First-principles data

MoRu3Si3V2 [Amm2, #38] by r²SCAN => conventional cell volume (Z = 2) 245.8 Å³
FeGeMg [Pnma, #62] by r²SCAN => conventional cell volume 195.1 Å³, number of atoms in the cell 12